Calculated properties

HSE06 hybrid DFT predicts that TaRh3 [R-3m] has a conventional cell volume (hexagonal axes) of 171.0 Å³ and a number of atoms in the cell of 12.

GGA-PBEsol gives orthorhombic Pb₄SSeTe₂ [Pmm2, no. 25] a conventional cell volume of 241.1 Å³, a number of formula units Z of 1 and a volume per atom of 30.13 Å³.

r²SCAN+rVV10 gives Rb$_{2}$Pu$_{2}$TiS$_{6}$ [C2/m] a unit cell volume (Z = 2) of 612.7 Å³ and a volume per atom of 27.85 Å³.

vdW-DF-C09 gives PbSiSn$_{2}$ [Cm] a unit cell volume (Z = 4) of 526.0 Å³.

GGA-PBE predicts that Sr$_{3}$Zr$_{2}$S$_{4}$Te$_{3}$ [I4mm] has a unit cell volume of 742.9 Å³ and a number of formula units Z of 2.

optB86b-vdW gives In$_{3}$Ga$_{3}$WO$_{12}$ [R3] a conventional cell volume (hexagonal axes, Z = 3) of 655.8 Å³ and a volume per atom of 11.51 Å³.

HSE06 hybrid DFT predicts that KAg [Fm$\bar{3}$m] has a unit-cell volume of 356.5 Å³ and a number of atoms in the cell of 8.

SevenNet-0+D3(BJ) (machine-learned potential) gives gamma-indium monoselenide [R3m] a cell volume V (hexagonal axes, Z = 6) of 357.2 Å³.

r²SCAN+rVV10 predicts that KMo$_{2}$SbSe [P$\bar{6}$m2] has a volume of the unit cell of 436.2 Å³ and a number of formula units Z of 3.

HSE06 hybrid DFT gives Ba$_{3}$Zn$_{2}$Sb$_{4}$ [C2/m] a cell volume V of 606.8 Å³ and a number of atoms in the cell of 18.

r2SCAN meta-GGA predicts that chalcopyrite magnesium silicon phosphide has a volume of the conventional unit cell (16 atoms) of 332.4 Å³ and a volume per atom of 20.78 Å³.

r2SCAN meta-GGA gives Sr$_{2}$Mg$_{2}$SiGe [P2$_{1}$/m] a volume of the unit cell of 311.9 Å³ and a number of atoms in the cell of 12.